Compound  Symmetry  Case  Method  Remark  Theoretical E_g [eV]  experimental value
Ba2PdPt3As4  P-4m2  -  HSE06  -  0.00  -
Ca5Ge2P6  Pbam  -  HSE06  -  0.46  -
Hf2Nb2CN3  P4mm  -  HSE06  -  0.00  -
hydrohalite (NaCl·2H2O)  -  -  HSE06  -  6.63  -
Ba2AuAs  R-3m  -  GW (G0W0 from r2SCAN)  -  1.10  -
ordered In1.5Ga1.5AsSe3  P2  -  HSE06  -  1.28  -
ScInAlN3  P-3m1  -  HSE06  -  2.11  -
PbCr5S8  C2/m  -  r2SCAN  -  0.00  -
Si2Se3O  C2  -  GW (G0W0 from r2SCAN)  -  4.15  -
OsPt2  P-3m1  -  PBEsol  -  0.00  -
C15H10BrFO  P-1  -  HSE06  -  2.94  -
Au2CuAl  Cmmm  on the lattice of Pd2CuAl  PBEsol  -  0.00  -
AgWO4  P2/c  -  r2SCAN  -  0.21  -
C2O2N2Br2  P2_12_12_1  -  r2SCAN+rVV10  -  3.26  -
TaW3Se8  Imm2  +0.5% uniaxial strain parallel to [100]  rev-vdW-DF2  -  0.00  -
RbV3O8  P21/m  -  HSE06  -  3.46  -
InSb  -  -  r2SCAN0  -  1.20  band gap = 0.18 eV (zincblende, 298 K)
ScZnGaAl  Pmmm  -  HSE06  -  0.00  -
Bi2O2Te  I4/mmm  [100]–[001] shear strain: +4.5%  r2SCAN+rVV10  doubtful: the gap is so narrow that the bands may be crossed or inverted  0.13  -
ScNaS2  R-3m  lattice parameters set to ScInS2 values  WC  -  1.50  -
TlSmMo2O8  P4/nnc  -  HSE06  4f levels left out  4.56  -
ZnTe (110) surface  -  4.3 Å thick layer  r2SCAN  -  2.72  bulk ZnTe (F-43m): band gap = 2.26 eV (bulk)
Sn3ZrS3Se5  P3m1  -  HSE06  -  1.34  -
Ir2Si  Pnma  -  PBEsol  -  0.00  -
Y3Se4  R-3m  -  HSE06  -  0.00  -
rocksalt BaTe  Fm-3m  at the r2SCAN+rVV10 geometry  GLLB-SC  -  3.23  -
Ti2TaGe2  P4/mbm  (100) surface, 10.2 Å film  HSE03+SOC  -  0.00  -
VMoSe4  P-6m2  -  HSE06  -  0.30  -
Lu2InSe  R-3m  -  HSE06  -  0.00  -
Mg5MnSe6  C2/m  -  HSE06  -  2.52  -
C16H22N2O20P4Zn3  P-1  -  HSE06  -  4.31  -
TaNi8  I4/mmm  -  r2SCAN  -  0.00  -